Computed values

HSE06 predicts that Cd1 Hg2 S3 Te1 Zn1 (space group Cm) has a cell volume of 423.0 Å³, a number of formula units Z of 2 and a volume per atom of 26.44 Å³. HISS gives Al3 In5 N8 (space group Cm) a unit-cell volume (32 atoms) of 420.0 Å³. BEEF-vdW gives NiSeO (space group P213) a cell volume of 162.4 Å³ and a number of atoms in the cell of 12. PBEsol predicts that Hf1 O8 Ti1 V2 (space group C222) has a volume of the unit cell of 277.8 Å³, a number of formula units Z of 2 and a volume per atom of 11.58 Å³.